DFT results

[DFT (r2SCAN)] monoclinic MnRh2IrS8 (No. 10): ΔE_f = -0.49 eV per atom
[r²SCAN with HSE06 band edges] pseudowollastonite-type barium germanate (No. 15), K_Ba center, site 4c at 0.25 0.25 0 (remark: further charges may be stable): 0–0 transition energy for electron capture starting from charge state 0 = 3.89 eV, d_FC (electron capture, initial charge state 0) = 1.23 eV, average phonon energy for electron capture in charge state 0 = 56 meV, lower bound on the HR factor for electron capture at charge 0 = 21.9, classical activation energy for non-radiative electron capture by a centre of charge 0 = 1.43 eV, peak photon energy emitted if electron capture by the 0 charge state is radiative = 2.66 eV
[r²SCAN+rVV10] Ba2TeS (P63/mmc): mean Ba Bader volume = 28.9 Å^3, mean Te Bader volume = 53.6 Å^3, mean S Bader volume = 39.6 Å^3
[DFT (r2SCAN)] orthorhombic ScHfB4 (No. 51), (112) surface: vacuum work function = 4.02 eV
[DFT (r2SCAN)] rhombohedral Zn6InGa8 (No. 148): imaginary part of the dielectric constant due to interband transitions at 0.5 eV = 201, imaginary part of the dielectric constant due to interband transitions at 0.75 eV = 146, imaginary part of the dielectric constant due to interband transitions at 1 eV = 103, imaginary part of the dielectric constant due to interband transitions at 1.25 eV = 70, imaginary part of the dielectric constant due to interband transitions at 1.5 eV = 54, imaginary part of the dielectric constant due to interband transitions at 2 eV = 31
[DFT (r2SCAN)] ZnScGaO4 (Imma), at 300 K: κ_L along a in a single 100 nm grain = 6.5 W/m·K, lattice thermal conductivity κ_L of an individual 100 nm crystallite along the b axis = 7.1 W/m·K, lattice thermal conductivity κ_L of an individual 100 nm crystallite along the c axis = 6.2 W/m·K
[DFT (r2SCAN)] orthorhombic Pt2Cu (No. 63): ΔE_f = -0.13 eV per atom
[DFT (r2SCAN)] CrFeRu2 (P4/mmm): mean Cr Bader volume = 9.9 Å^3, mean Fe Bader volume = 10.9 Å^3, mean Ru Bader volume = 15.7 Å^3
[DFT (r2SCAN)] Na7Al3O8 (P-1): C44 = 44.8 GPa, C55 = 31.6 GPa, C66 = 44.6 GPa, C14 = -3.5 GPa, C15 = -4.6 GPa, C16 = 7.8 GPa
[DFT (r2SCAN)] V2MnIr (F-43m): solar-weighted absorptance of an optically thick sample = 40 %, luminous transmittance of a 10 nm thick film = 10 %, interband ε_2 averaged over 800–2500 nm = 39
[DFT (r2SCAN)] monoclinic YNi2Sn2 (No. 12): C44 = 49.7 GPa, C55 = 38.2 GPa, C66 = 25.1 GPa, C15 = -4.8 GPa, C25 = 3.6 GPa, C35 = -14.6 GPa
[r²SCAN+rVV10] I4/mmm Pt2Si(100) on Pnma BiCuS2(001): shortest interfacial contact distance = 2.44 Å, interfacial dipole = 0.18 eV
[r²SCAN+rVV10 shifted to the HSE06 gap] monoclinic Ga2HfCl4F2 (No. 12): optical absorption edge at 1 μm⁻¹ (direct transitions only) = 4.44 eV, computed absorption onset energy minus bandgap = 0.19 eV, optical absorption edge at 10 μm⁻¹ (direct transitions only) = 4.49 eV, α_direct at λ = 589 nm = 0.00 per μm, photovoltaic efficiency limit of a 0.5 μm film from direct optical transitions = 0.0 %
[DFT (r2SCAN)] Th2Pt4P3 (I-4m2): bulk elastic modulus = 172 GPa
[r²SCAN with HSE06 band edges] LaB6/InAlP2(001) interface (remark: this method failed its lab check): electron barrier height = 0.83 eV, hole barrier height = 1.40 eV
[r²SCAN with HSE06 band edges] monoclinic Zn4O(AsO4)2 (No. 14), Si_As center, site 4e at 0.0 0.52 0.21 (remark: further charges may be stable): (0/−) CTL above the VBM = 1.19 eV, (0/−) CTL below the CBM = 2.61 eV